{"formula": "monoclinic In5GaN6", "sg": "#8", "xc": "PBE", "cell volume (Z = 2) [Å³]": 376.8}
{"formula": "VCo2Pb", "sg": "Fm-3m", "xc": "PET-OMat-S (machine-learned potential)", "cell volume (Z = 4) [Å³]": 230.9}